At the r2SCAN level, Al2 Si1 Tm5 [Cmcm, #63] shows a crystallographic density Dx of 7.73 g/cm3, an E_compound − E_competing phases of 32 meV/atom and a density of states at the Fermi level of 0.84 per eV per atom.